DFT results

Calculations on Y5AsP4 (space group Immm) with r²SCAN yield an enthalpy of formation of -1.86 eV atom⁻¹.